## MgLi₂SiS₂Se₂ (C2, No. 5)
PBEsol results
transverse sound velocity vt of the polycrystalline aggregate: 2.421 km/s
Debye characteristic temperature from elastic data: 291.3 K

## MgCu₂GeTeSe₃ (Cm, No. 8)
PET-OMAD-S (machine-learned potential) results
transverse sound velocity vt of the polycrystalline aggregate: 1.980 km/s
Debye characteristic temperature from elastic data: 230.9 K

## Ta₃Mo₃Pt₂ (R32, No. 155)
PET-MAD-S 1.6 (machine-learned potential) results
transverse sound velocity vt of the polycrystalline aggregate: 2.187 km/s
Debye characteristic temperature from elastic data: 288.2 K

## Na₂HgBrCl₃ (Amm2, No. 38)
PET-OMAD-S+D3(BJ) (machine-learned potential) results
transverse sound velocity vt of the polycrystalline aggregate: 1.607 km/s
Debye characteristic temperature from elastic data: 184.6 K

## Co₆ZnGaSn₄ (P6/mmm, No. 191)
PBEsol results
transverse sound velocity vt of the polycrystalline aggregate: 2.468 km/s
Debye characteristic temperature from elastic data: 329.2 K

## Li₂AgPSeS₃ (Cm, No. 8)
SevenNet-0 (machine-learned potential) results
transverse sound velocity vt of the polycrystalline aggregate: 1.742 km/s
Debye characteristic temperature from elastic data: 209.8 K

## Co₄NiPtAl₆ (C2/m, No. 12)
PET-OMat-S (machine-learned potential) results
transverse sound velocity vt of the polycrystalline aggregate: 2.870 km/s
Debye characteristic temperature from elastic data: 415.5 K

## In₆GaP₇ (R3m, No. 160)
PBEsol results
transverse sound velocity vt of the polycrystalline aggregate: 2.683 km/s
Debye characteristic temperature from elastic data: 306.2 K

## CuAu₃In₈ (Pm-3m, No. 221)
PET-OMAD-S (machine-learned potential) results
transverse sound velocity vt of the polycrystalline aggregate: 1.408 km/s
Debye characteristic temperature from elastic data: 167.2 K

## Cu₄TiTeS₃ (Cm, No. 8)
PBEsol results
transverse sound velocity vt of the polycrystalline aggregate: 2.650 km/s
Debye characteristic temperature from elastic data: 335.9 K

## CaMg₄NbO₆ (C2/m, No. 12)
SevenNet-0 (machine-learned potential) results
transverse sound velocity vt of the polycrystalline aggregate: 3.627 km/s
Debye characteristic temperature from elastic data: 547.3 K

## Ni₄Ag₅Cu (P4/mmm, No. 123)
PBEsol results
transverse sound velocity vt of the polycrystalline aggregate: 2.236 km/s
Debye characteristic temperature from elastic data: 314.0 K

## Zr3Nb3Pt2 (R32)
PET-OMAD-S (machine-learned potential) results
transverse sound velocity vt of the polycrystalline aggregate: 2.523 km/s
Debye characteristic temperature from elastic data: 320.2 K

## YAl (Cmcm, No. 63)
HSE06 results
remark: doubtful: it relaxed to a cell whose proportions differ from the given one's by over 8%
transverse sound velocity vt of the polycrystalline aggregate: 2.463 km/s
Debye characteristic temperature from elastic data: 278.5 K

## CGe₂Si₂ (Imm2, No. 44)
PBEsol results
transverse sound velocity vt of the polycrystalline aggregate: 3.926 km/s
Debye characteristic temperature from elastic data: 507.3 K